First-principles data

Within r²SCAN, alpha-B$_{2}$O$_{3}$ is found to have a principal EFG component V$_{zz}$ at the B site of 2.64 ×10²¹ V/m², an asymmetry parameter of the electric field gradient at B of 0.08, an abs(C$_{Q}$) for B of 2.59 MHz and a highest ν$_{NQR}$(B) of 1.30 MHz.
Within r2SCAN+rVV10, Na$_{6}$Br$_{5}$Cl [C2/m, no. 12] is found to have a principal EFG component V$_{zz}$ at the Cl site of 0.036 ×10²¹ V/m², an asymmetry parameter of the electric field gradient at Cl of 0.60, an abs(C$_{Q}$) for Cl of 0.072 MHz and a highest ν$_{NQR}$(Cl) of 0.038 MHz.
Within r2SCAN+U, BaFe$_{4}$Ti$_{2}$O$_{11}$ [C2/c, no. 15] is found to have a principal EFG component V$_{zz}$ at the Ba site of -10.7 ×10²¹ V/m², an asymmetry parameter of the electric field gradient at Ba of 0.02, an abs(C$_{Q}$) for Ba of 61.2 MHz and a highest ν$_{NQR}$(Ba) of 30.6 MHz.
Within r2SCAN+rVV10, Ba3CaI8 [Cm] is found to have a principal EFG component V$_{zz}$ at the Ca site of 0.46 ×10²¹ V/m², an asymmetry parameter of the electric field gradient at Ca of 0.73, an abs(C$_{Q}$) for Ca of 0.453 MHz and a highest ν$_{NQR}$(Ca) of 0.092 MHz.
Within r²SCAN, AgIrF5 [C2/c] is found to have a principal EFG component V$_{zz}$ at the Ag site of -3.23 ×10²¹ V/m².
Within r²SCAN, La$_{2}$AgAu [Pm, no. 6] is found to have a principal EFG component V$_{zz}$ at the Ag site of 7.03 ×10²¹ V/m² and an asymmetry parameter of the electric field gradient at Ag of 0.08.
Within r2SCAN+rVV10, K$_{2}$TeBr$_{2}$Cl$_{4}$ [I4/m, no. 87] is found to have a principal EFG component V$_{zz}$ at the Br site of 33.5 ×10²¹ V/m², an asymmetry parameter of the electric field gradient at Br of 0.00, an abs(C$_{Q}$) for Br of 250 MHz, a highest ν$_{NQR}$(Br) of 125 MHz, a principal EFG component V$_{zz}$ at the Cl site of 16.0 ×10²¹ V/m² and an asymmetry parameter of the electric field gradient at Cl of 0.11.
AgIn$_{5}$Se$_{8}$ [P$\bar{4}$2m, no. 111] was studied in r2SCAN+rVV10, where its principal EFG component V$_{zz}$ at the Ag site equals -0.60 ×10²¹ V/m² and its asymmetry parameter of the electric field gradient at Ag equals 0.00.
Ba$_{2}$Ni [P4$_{2}$/mnm, no. 136] was studied in r²SCAN, where its principal EFG component V$_{zz}$ at the Ba site equals 2.53 ×10²¹ V/m², its asymmetry parameter of the electric field gradient at Ba equals 0.20, its abs(C$_{Q}$) for Ba equals 14.4 MHz, its highest ν$_{NQR}$(Ba) equals 7.26 MHz, its principal EFG component V$_{zz}$ at the Ni site equals -1.06 ×10²¹ V/m² and its asymmetry parameter of the electric field gradient at Ni equals 0.55.
Ba$_{4}$ZrOs$_{3}$O$_{12}$ [R$\bar{3}$m, no. 166] was studied in r²SCAN, where its principal EFG component V$_{zz}$ at the Zr site equals 1.63 ×10²¹ V/m², its asymmetry parameter of the electric field gradient at Zr equals 0.00, its abs(C$_{Q}$) for Zr equals 6.92 MHz and its highest ν$_{NQR}$(Zr) equals 2.08 MHz.
Within r²SCAN, Zr$_{2}$Ta$_{3}$Si$_{4}$ [P2$_{1}$/c, no. 14] is found to have a principal EFG component V$_{zz}$ at the Zr site of 2.34 ×10²¹ V/m², an asymmetry parameter of the electric field gradient at Zr of 0.74, an abs(C$_{Q}$) for Zr of 9.98 MHz and a highest ν$_{NQR}$(Zr) of 2.75 MHz.
Within r²SCAN, beta-LiErO$_{2}$ is found to have a principal EFG component V$_{zz}$ at the Li site of 0.34 ×10²¹ V/m², an asymmetry parameter of the electric field gradient at Li of 0.98, an abs(C$_{Q}$) for Li of 0.330 MHz and a highest ν$_{NQR}$(Li) of 0.190 MHz.
Within r²SCAN, TiIr$_{4}$Ga$_{3}$ [Pmma, no. 51] is found to have a principal EFG component V$_{zz}$ at the Ti site of -0.72 ×10²¹ V/m², an asymmetry parameter of the electric field gradient at Ti of 0.33, an abs(C$_{Q}$) for Ti of 4.30 MHz and a highest ν$_{NQR}$(Ti) of 0.911 MHz.
Within r2SCAN+rVV10, CsRuBr₆ [F-43m] is found to have a principal EFG component V$_{zz}$ at the Cs site of 0.00 ×10²¹ V/m², a principal EFG component V$_{zz}$ at the Ru site of -0.16 ×10²¹ V/m², an asymmetry parameter of the electric field gradient at Ru of 0.00, an abs(C$_{Q}$) for Ru of 1.78 MHz, a highest ν$_{NQR}$(Ru) of 0.534 MHz and a principal EFG component V$_{zz}$ at the Br site of 41.5 ×10²¹ V/m².
Within r²SCAN, LaAu$_{3}$Zn [Pnma, no. 62] is found to have a principal EFG component V$_{zz}$ at the La site of -9.58 ×10²¹ V/m², an asymmetry parameter of the electric field gradient at La of 0.24, an abs(C$_{Q}$) for La of 47.7 MHz, a highest ν$_{NQR}$(La) of 10.2 MHz, a principal EFG component V$_{zz}$ at the Zn site of 5.02 ×10²¹ V/m² and an asymmetry parameter of the electric field gradient at Zn of 0.78.
Ca$_{2}$FeNb$_{2}$O$_{8}$ [C2/c, no. 15] was studied in r2SCAN+U, where its principal EFG component V$_{zz}$ at the Nb site equals 4.02 ×10²¹ V/m², its asymmetry parameter of the electric field gradient at Nb equals 0.19, its abs(C$_{Q}$) for Nb equals 31.1 MHz and its highest ν$_{NQR}$(Nb) equals 5.17 MHz.